Simulation summary

- orthorhombic Ba3Ag3InTe6 in Cmc21, #36: HSE06 theoretical least direct gap 1.33 eV, theoretical band gap with spin-orbit coupling 1.17 eV, theoretical least direct gap with spin-orbit coupling 1.17 eV
- B7As3Sb4 in R3: PBEsol volume 16.0 Å³/atom